Crystal  Symmetry  Theory  Result
orthorhombic KTiSSe  Pmm2  PET-OMat-S (machine-learned potential)  unit-cell volume 124.5 Å³; number of atoms in the cell 4
AgIn  R-3m  DFT-PBEsol  volume of the conventional unit cell (hexagonal axes, Z = 3) 120.5 Å³
cubic Tl3PBr6  Fm-3m  SevenNet-0 (machine-learned potential)  unit-cell volume (Z = 4) 1436 Å³
orthorhombic Y2NiGe3  Fddd  DFT-r2SCAN  cell volume V 1883 Å³; number of atoms in the cell 96; volume per atom 19.61 Å³
tetragonal Mn3FeIr6  P4/mmm  DFT-r2SCAN  volume of the conventional unit cell 273.4 Å³; number of formula units Z 2
monoclinic Mg2TiGeO6  C2/m  DFT-r2SCAN  unit-cell volume (Z = 2) 188.1 Å³
tetragonal Na6Mn2O5  P4_2/mnm  PBE+U  conventional cell volume (26 atoms) 419.9 Å³; volume per atom 16.15 Å³
hexagonal Ti5Si3B  P6_3/mcm  DFT-r2SCAN  unit-cell volume (Z = 2) 250.9 Å³; volume per atom 13.94 Å³
thortveitite-type In2Ge2O7  C2/m  DFT-r2SCAN  unit cell volume (22 atoms) 285.4 Å³
A15 V3Pd  -  DFT-PBEsol  volume of the conventional unit cell 107.2 Å³; number of formula units Z 2
monoclinic C10H6Ga2F4N4  C2/m  rVV10  unit-cell volume 614.2 Å³; number of formula units Z 2; volume per atom 11.81 Å³
orthorhombic HoMo3Ni9  Imm2  DFT-PBE  cell volume V 339.0 Å³; number of atoms in the cell 26; volume per atom 13.04 Å³
tetragonal Au2InGaS4  I-4  MACE-MPA-0 (machine-learned potential)  cell volume V 371.8 Å³; number of formula units Z 2
rhombohedral MnNi3Te3Se  R3m  DFT-r2SCAN  conventional cell volume (hexagonal axes) 518.7 Å³; number of formula units Z 3; volume per atom 21.61 Å³
hexagonal LaNiIrH2  P-6m2  DFT-r2SCAN  unit cell volume (Z = 1) 62.75 Å³
orthorhombic CaGe2F6  Pnnm  DFT-PBE  volume of the unit cell 449.5 Å³; number of formula units Z 2
monoclinic Pt10InGa  C2/m  DFT-r2SCAN  unit cell volume (24 atoms) 371.8 Å³; volume per atom 15.49 Å³
orthorhombic FeSb2  Pnnm  DFT-PBEsol  unit cell volume (Z = 2) 115.5 Å³
triclinic CsPb2NpCl8  P-1  r2SCAN+U  unit-cell volume (12 atoms) 413.2 Å³
hexagonal CsSrCO3F  P-6m2  DFT-HSE06  unit cell volume 125.0 Å³; number of atoms in the cell 7
tetragonal YTiS  P4/nmm  DFT-HSE06  cell volume V (6 atoms) 123.4 Å³
monoclinic Sb4Si3O12  C2  DFT-r2SCAN  unit-cell volume 655.5 Å³; number of atoms in the cell 38
trigonal Ca2Ni3CuSnSi  P3m1  DFT-PBEsol  unit-cell volume 145.3 Å³; number of atoms in the cell 8; volume per atom 18.16 Å³
skutterudite CoAs3  Im-3  revPBE+D3  unit-cell volume 536.0 Å³; number of atoms in the cell 32